Computed values

r²SCAN run on Y₃GaO (No. 63), (130) surface plane finished: surface energy = 1.06 J/m2
GGA-PBEsol run on Mo₂Cr (No. 164), (0001) surface plane, 13.2 Å thick finished: surface energy = 3.27 J/m2
r²SCAN run on La₃BCCl₃ (No. 11), (001) surface plane, LaCl-terminated, with Cl beneath finished: surface energy = 0.47 J/m2
r²SCAN run on ZrPt₈Be₄ (No. 139), (110) surface plane finished: surface energy = 1.53 J/m2
r²SCAN run on Nb₅Ir₄Pd (No. 123), (101) surface plane, 8.4 Å thick finished: surface energy = 2.75 J/m2
GGA-PBEsol run on PrNiSi₂ (No. 63), (131) surface plane, nonmagnetic calculation finished: surface energy = 1.48 J/m2
r²SCAN run on MnFeB₂ (No. 11), (100) surface plane, FeB-terminated, with MnB beneath finished: surface energy = 2.87 J/m2
vdW-DF2 run on GaSiO3 (P-31m), (10-10) surface, 8.1 Å film (remark: doubtful: it includes the strain energy of another functional's geometry) finished: surface energy = 1.09 J/m2
r2SCAN+rVV10 run on Li2ZnSnSe4 (I-42m), (110) surface finished: surface energy = 0.64 J/m2
GGA-PBEsol run on La₂PtGa (No. 11), (010) surface plane, 6.5 Å thick finished: surface energy = 1.02 J/m2
r²SCAN run on wurtzite-derived Mg₂SbN₃, (110) surface plane finished: surface energy = 1.76 J/m2
r²SCAN run on Co4Pt5 (I4/mmm), (301) surface, ending in Co4Pt5 over Co4Pt5 finished: surface energy = 1.76 J/m2
r²SCAN run on ThIr2Si2 (P4/nmm), (001) surface finished: surface energy = 1.88 J/m2
r²SCAN run on UTaC2 (P63/mmc), (10-12) surface finished: surface energy = 2.35 J/m2
r²SCAN run on CaB₃O₅(OH) (No. 33), (110) surface plane, H-terminated, with O and H beneath finished: surface energy = 0.75 J/m2
HSE06 run on Sc₆RuP₂ (No. 189), (101̄0) surface plane, 6.2 Å thick (remark: doubtful: it includes the strain energy of another functional's geometry) finished: surface energy = 0.94 J/m2
r²SCAN run on Cu8In (I4/mmm), (110) surface finished: surface energy = 1.32 J/m2
SCAN+rVV10 run on LaAuO (No. 166), (112̄0) surface plane, 4.1 Å thick (remark: doubtful: it includes the strain energy of another functional's geometry) finished: surface energy = 0.87 J/m2
r²SCAN run on FeAl₂Si (No. 136), (111) surface plane finished: surface energy = 1.35 J/m2
r2SCAN+rVV10 run on Li₂Hg₃Cd₆GeTe₄Se₈ (No. 16), (013) surface plane finished: surface energy = 0.43 J/m2
r²SCAN run on silicon carbide (No. 205), (111) surface plane (remark: may be polar) finished: surface energy = 1.99 J/m2 [measured: SiC (phase not stated): mean surface energy = 2.8 J/m² (ceramic)]
MACE-MPA-0 (machine-learned potential) run on Sc₂O (No. 141), (101) surface plane, 11.9 Å thick finished: surface energy = 1.33 J/m2
r²SCAN run on potassium beryllium phosphate (No. 33), (100) surface plane finished: surface energy = 0.57 J/m2
r2SCAN+rVV10 run on InPSe₂S₂ (No. 5), (100) surface plane, S-terminated, with Se beneath finished: surface energy = 0.46 J/m2
r²SCAN run on Ca₂NiCu₂ (No. 63), (010) surface plane, nonmagnetic calculation finished: surface energy = 0.51 J/m2
r²SCAN run on ScFeC2 (P4/nmm), (100) surface, ending in ScFeC2 over ScFeC2 finished: surface energy = 2.04 J/m2
r2SCAN+rVV10 run on barium diselenide (No. 15), (101̄) surface plane, Se-terminated, with Ba beneath finished: surface energy = 0.35 J/m2
r²SCAN run on Ag₂BeSiTe₄ (No. 82), (101) surface plane finished: surface energy = 0.32 J/m2
r²SCAN run on Mn₃FeGe₂ (No. 8), (310) surface plane finished: surface energy = 1.18 J/m2
r2SCAN+rVV10 run on C₈O₄Se₂ (No. 58), (011) surface plane finished: surface energy = 0.17 J/m2
r²SCAN run on Sr₂Bi₂O₂S₃ (No. 12), (010) surface plane, 4.0 Å thick finished: surface energy = 0.46 J/m2
r2SCAN+rVV10 run on LaTe2 (Pma2), (111) surface finished: surface energy = 0.62 J/m2